Simulation summary

Formula; Space group; Functional; Remark; Result
PbZn2O3; Immm; DFT-LDA; -; volume of the unit cell (Z = 2) 144.7 Å³
Zr3Co2Cu3; P-62m, No. 189; PET-MAD-S 1.6 (machine-learned potential); -; volume of the unit cell (Z = 1) 124.2 Å³
La6GaAs; P4/mmm, No. 123; PET-OMat-S (machine-learned potential); -; volume of the unit cell (8 atoms) 234.4 Å³
MoReS3Se; Cm, No. 8; r2SCAN+D3(BJ); -; "volume of the unit cell (12 atoms) 220.6 Å³; volume per atom 18.38 Å³"
Lu3YMg2B4; P-3m1, No. 164; r2SCAN meta-GGA; -; volume of the unit cell (10 atoms) 173.0 Å³
Sr7Mg; Fm-3m, No. 225; r2SCAN meta-GGA; -; "volume of the unit cell (32 atoms) 1664 Å³; volume per atom 52.00 Å³"
KTlO; F-43m, No. 216; r2SCAN+rVV10; -; "volume of the unit cell 1129 Å³; number of formula units Z 16"
Ga15BN16; P3m1, No. 156; r2SCANh; -; "volume of the unit cell 348.8 Å³; number of atoms in the cell 32"
Tl3InSe3; P-1, No. 2; r2SCAN+rVV10; -; "volume of the unit cell 419.3 Å³; number of formula units Z 2"
cubic cesium lithium molybdate; -; PET-MAD-S 1.6 (machine-learned potential); -; "volume of the unit cell 590.8 Å³; number of formula units Z 4"
YOsGe3; I4mm, No. 107; PET-OMat-S (machine-learned potential); -; "volume of the unit cell 196.6 Å³; number of atoms in the cell 10; volume per atom 19.66 Å³"
Ba3ZnGa; Cmcm, No. 63; r2SCAN+rVV10; -; "volume of the unit cell (20 atoms) 773.2 Å³; volume per atom 38.66 Å³"
La2Co2Ge; C2/c; r2SCAN meta-GGA; -; "volume of the unit cell 410.2 Å³; number of atoms in the cell 20; volume per atom 20.51 Å³"
BaAg2SiSe4; I-42m, No. 121; SevenNet-0 (machine-learned potential); -; "volume of the unit cell 437.1 Å³; number of formula units Z 2"
Ti6InSb2; P-62m, No. 189; DFT (PBEsol); -; "volume of the unit cell 165.9 Å³; number of atoms in the cell 9"
Cu2GaAlO4; P-3m1, No. 164; r2SCAN meta-GGA; -; "volume of the unit cell 83.12 Å³; number of atoms in the cell 8"
P2S; P21/m, No. 11; r2SCAN+D3(BJ); -; "volume of the unit cell 116.8 Å³; number of atoms in the cell 6"
MgSiPAs; Cc, No. 9; DFT (PBEsol); -; "volume of the unit cell 351.2 Å³; number of atoms in the cell 16"
YPdAs; F-43m, No. 216; PET-MAD-S 1.6+D3(BJ) (machine-learned potential); -; "volume of the unit cell 252.6 Å³; number of atoms in the cell 12"
BST50; Fm-3m, No. 225; DFT (PBEsol); -; "volume of the unit cell 490.2 Å³; number of atoms in the cell 40; volume per atom 12.25 Å³"
gallium nitride; -; DFT-LDA; -; volume of the unit cell (4 atoms) 44.69 Å³
CdSiAs2; Pna21; r2SCAN meta-GGA; -; volume of the unit cell (16 atoms) 383.7 Å³
arsenic; Pm-3m, No. 221; DFT (PBEsol); -; volume of the unit cell (1 atom) 19.61 Å³
BeAl6O10; P21/c; HSE06+D3; -; "volume of the unit cell 1149 Å³; number of formula units Z 8"
LiCuZrS3; Cmcm, No. 63; r2SCAN meta-GGA; -; "volume of the unit cell 439.4 Å³; number of atoms in the cell 24"
gallium selenide; C2/m, No. 12; DFT-LDA; doubtful: it relaxed to a cell whose proportions differ from the given one's by over 8%; "volume of the unit cell 183.8 Å³; number of atoms in the cell 8; volume per atom 22.98 Å³"
Ga3AlP2As2; Amm2; DFT (PBEsol); -; "volume of the unit cell 342.6 Å³; number of formula units Z 2; volume per atom 21.41 Å³"
monoclinic Nb6C5; -; DFT (PBEsol); -; "volume of the unit cell 261.7 Å³; number of atoms in the cell 22"
BaCaMg2; C2/m, No. 12; r2SCAN meta-GGA; -; "volume of the unit cell 290.5 Å³; number of formula units Z 2"
LiZnSb; F-43m; r2SCAN meta-GGA; -; "volume of the unit cell 244.6 Å³; number of formula units Z 4; volume per atom 20.38 Å³"
PbTi2O6; C2/m; HSE06 hybrid DFT; -; "volume of the unit cell 214.2 Å³; number of atoms in the cell 18; volume per atom 11.90 Å³"
Tl2MnBr2Cl4; I4/mmm; r2SCAN meta-GGA; -; "volume of the unit cell 487.6 Å³; number of formula units Z 2"